crystal, space group, theory, result
Lu5SbTeO12, P1, HSE06+D3, unit-cell volume 248.0 Å³; number of atoms in the cell 19
CF2Mo2, No. 166, r2SCAN+rVV10, "unit-cell volume (hexagonal axes, 15 atoms) 172.8 Å³"